First-principles data

According to PBEsol, Na$_{2}$PtTe$_{2}$ [Cmc2$_{1}$] has a K$_{0}$ of 26 GPa. According to r2SCAN, LiZnGe [P$\bar{6}$m2] has a K$_{0}$ of 59 GPa. According to PBEsol, NbRu$_{4}$CuAl$_{4}$ [Amm2] has a K$_{0}$ of 208 GPa. According to PET-OMat-S (machine-learned potential), ZnCdHg$_{2}$SeTe$_{3}$ [Pmm2] has a K$_{0}$ of 37 GPa. At the r2SCAN level, pyrite-type MgSe2 [Pa-3] shows a K$_{0}$ of 55 GPa. According to r2SCAN, LuBi$_{2}$O$_{4}$Br [P4/mmm] has a K$_{0}$ of 77 GPa. At the r2SCAN level, Li$_{3}$WN$_{3}$ [R3m] shows a K$_{0}$ of 121 GPa. At the PET-OMAD-S (machine-learned potential) level, PbSn2MgS4 [P2/m] shows a K$_{0}$ of 62 GPa. At the r2SCAN level, LaZrZn$_{4}$ [P6/mmm] shows a K$_{0}$ of 81 GPa. At the r2SCAN level, CoNiSi [C2/m] shows a K$_{0}$ of 209 GPa. According to r2SCAN, YMnCo$_{3}$B [P6/mmm] has a K$_{0}$ of 133 GPa. According to r2SCAN, Zr$_{3}$Te$_{4}$ [Cmmm] has a K$_{0}$ of 66 GPa.